HSE06 hybrid DFT gives the (112̄0) facet of Hg1 Mn1 Te2 (R3̄m) (7.6 Å thick film) a N(E) within ~0.2 eV of E_F of 0.232 states/eV per atom, a spin polarization near the Fermi level of 35.27 % and a maximum atom-resolved spin moment of 4.229 μ_B. mBEEF gives HfZrRu2N4 (P3m1) a N(E) within ~0.2 eV of E_F of 0.323 states/eV per atom. r2SCAN meta-GGA predicts that Au3 Ga1 Sb2 (I4/mmm) (keeping the Au₃InSb₂ lattice) has a N(E) within ~0.2 eV of E_F of 0.400 states/eV per atom. DFT-LDA gives Ag1 Sr4 (Fdd2) a N(E) within ~0.2 eV of E_F of 0.892 states/eV per atom. TM predicts that Ag2AuSb4 (C2/m) (-0.5% biaxial strain in the (001) plane) has a N(E) within ~0.2 eV of E_F of 0.525 states/eV per atom. WC gives MgPd2As (Fm-3m) a N(E) within ~0.2 eV of E_F of 0.388 states/eV per atom, a Fermi-surface average of v_F of 5.719 10⁵ m/s, a G_VRH of 29.13 GPa, an E_VRH of 80.88 GPa, an elastic modulus C11 of 138.2 GPa and an elastic modulus C12 of 111.7 GPa. DFT (PBEsol) predicts that Au5 Ni2 (I4/mmm) (at p = 2 GPa) has a N(E) within ~0.2 eV of E_F of 0.687 states/eV per atom and a spin polarization near the Fermi level of -45.45 %. DFT (PBEsol) gives AgCo7 (P-6m2) a N(E) within ~0.2 eV of E_F of 0.731 states/eV per atom, a spin polarization near the Fermi level of -57.53 % and a maximum atom-resolved spin moment of 1.690 μ_B. r2SCAN meta-GGA gives Hf1 Pt1 Sc1 Zn1 (P4mm) (remark: doubtful) a N(E) within ~0.2 eV of E_F of 0.474 states/eV per atom and a Fermi-surface average of v_F of 4.165 10⁵ m/s. DFT (PBEsol) gives Pt2 Ti1 Zn2 (C2/m) a N(E) within ~0.2 eV of E_F of 0.557 states/eV per atom, a G_VRH of 48.73 GPa, an E_VRH of 134.4 GPa, a ν (Hill average) of 0.379, a longitudinal sound velocity v_l (polycrystalline) of 4.366 km/s and an isotropic aggregate V_S of 1.927 km/s. HSE06 hybrid DFT gives B1 C3 Nb3 (Imm2) a N(E) within ~0.2 eV of E_F of 0.291 states/eV per atom. DFT (PBEsol) gives Cr1 Mo1 N2 (P4/mmm) a N(E) within ~0.2 eV of E_F of 0.744 states/eV per atom, a Fermi-surface average of v_F of 3.788 10⁵ m/s, a spin polarization near the Fermi level of 7.67 % and a maximum atom-resolved spin moment of 2.270 μ_B. AM05 predicts that Al3 Rh5 (Cmmm) ((001) biaxial strain, ε = -0.5%) has a N(E) within ~0.2 eV of E_F of 0.682 states/eV per atom. r2SCAN meta-GGA predicts that L12 PtPd3 (Pm-3m) has a N(E) within ~0.2 eV of E_F of 1.879 states/eV per atom, a Fermi-surface average of v_F of 2.740 10⁵ m/s, an orientationally averaged unscreened plasma frequency of 7.074 eV and a directionally averaged resistivity–mean free path product of 4.494 10⁻¹⁶ Ω m². HSE06 hybrid DFT predicts that hexagonal close-packed iridium ((112̄0) in-plane biaxial strain of +3.6%, no out-of-plane cell relaxation) has a N(E) within ~0.2 eV of E_F of 1.047 states/eV per atom, a Fermi-surface average of v_F of 6.139 10⁵ m/s, a strain energy of 95.41 meV/atom and a mean in-plane stress σ_∥ (positive = tensile) of 27.44 GPa. r2SCAN meta-GGA gives a film, in (100) orientation, of Al2 In1 Zn2 (around 10 Å in thickness, indices relative to the ordered structure's axes, outermost In exchanged for Mg) (remark: doubtful) a N(E) within ~0.2 eV of E_F of 0.440 states/eV per atom. DFT-LDA predicts that Co2 Te1 Y2 (P6̄m2) has a N(E) within ~0.2 eV of E_F of 0.850 states/eV per atom, a spin polarization near the Fermi level of -42.52 % and a maximum atom-resolved spin moment of 0.302 μ_B. LDA (VWN) predicts that As1 Hg2 P1 Sr2 (P6̄m2) has a N(E) within ~0.2 eV of E_F of 0.450 states/eV per atom. r2SCAN meta-GGA gives Ta2Ge3 (I4/mmm) a N(E) within ~0.2 eV of E_F of 0.407 states/eV per atom, an orientationally averaged unscreened plasma frequency of 4.412 eV, a Drude plasma frequency for light polarized in the basal plane of 3.573 eV, an intraband plasma energy for polarisation parallel to the c axis of 5.734 eV, a directionally averaged resistivity–mean free path product of 15.92 10⁻¹⁶ Ω m² and a ρλ perpendicular to the c-axis of 21.77 10⁻¹⁶ Ω m². DFT (PBEsol) gives Zr6CdGa (Pm-3) a N(E) within ~0.2 eV of E_F of 0.574 states/eV per atom, a G_VRH of 61.69 GPa, an E_VRH of 155.6 GPa, an elastic modulus C11 of 219.9 GPa, an elastic modulus C12 of 53.18 GPa and an elastic modulus C44 of 50.34 GPa. DFT-LDA gives K2NiCoH6 (P-3m1) a N(E) within ~0.2 eV of E_F of 0.467 states/eV per atom, a spin polarization near the Fermi level of -26.79 % and a maximum atom-resolved spin moment of 0.206 μ_B. rMS-RPBEl predicts that Mg2Pb3 (R-3m) has a N(E) within ~0.2 eV of E_F of 0.489 states/eV per atom. LDA (VWN) predicts that CaAu2Sn7 (I4/mmm) (+2.25% uniaxial strain along [001]) has a N(E) within ~0.2 eV of E_F of 0.450 states/eV per atom. HSE06 hybrid DFT gives As2 Ba2 Mn1 O2 Zn2 (I4/mmm) ((001) biaxial strain, ε = +0.5%) a N(E) within ~0.2 eV of E_F of 0.032 states/eV per atom, a spin polarization near the Fermi level of 53.44 %, a maximum atom-resolved spin moment of 4.323 μ_B, a strain energy of 0.522 meV/atom and a mean in-plane stress σ_∥ (positive = tensile) of 0.844 GPa.